compound  space group  functional  result
WRe2C  P-6m2  DFT-r2SCAN  magnetic moment per atom 0.00 μB/atom
Cs6CdBr8  Fm-3m  DFT-HSE06  calculated smallest direct gap 4.57 eV; calculated Eg^SOC 4.38 eV; calculated smallest direct gap including spin–orbit coupling (SOC) 4.48 eV
BiFeSc2O6  R3  r2SCAN+U shifted to the HSE06 gap  long-wavelength index of refraction 2.29; electronic contribution to the dielectric constant 5.24; refractive index at 589 nm 2.40; birefringence in the long-wavelength limit 0.046; Δn at 589 nm 0.037; Abbe value 13
Ti5Ga6  Cmmm  MACE-MPA-0 (machine-learned potential)  lowest q = 0 optical phonon frequency ν_opt (minus sign if imaginary) 54.48 cm-1